DFT results

r2SCAN gives hafnium rhodium silicide (HfRh3Si2) (C2/m) a volume of the conventional unit cell (Z = 6) of 537.8 Å³.
PBEsol predicts that HfTiTa8Mo2 intermetallic (P-1) has a volume of the conventional unit cell of 208.6 Å³, a number of atoms in the cell of 12 and a volume per atom of 17.38 Å³.
PBE+D3 gives alpha-quartz SiO2 (P3221) a volume of the conventional unit cell of 109.2 Å³, a number of atoms in the cell of 9 and a volume per atom of 12.13 Å³.
r2SCAN gives scandium iodide (ScI3) (P6_3/m) a volume of the conventional unit cell of 364.2 Å³ and a number of formula units Z of 2.
PBE predicts that silver iodide (Ag2I3) (R-3c) has a volume of the conventional unit cell (hexagonal axes) of 987.9 Å³ and a number of atoms in the cell of 30.
r2SCAN+rVV10 gives KAsBr6 (R-3) a volume of the conventional unit cell (hexagonal axes) of 716.2 Å³ and a number of atoms in the cell of 24.
SevenNet-0 (machine-learned potential) gives BaMgF4 (R-3m) a volume of the conventional unit cell (hexagonal axes, Z = 3) of 275.6 Å³.
PBE gives potassium manganese sulfide (K2MnS2) (Ibam) (remark: not the ground state) a volume of the conventional unit cell (Z = 4) of 555.0 Å³.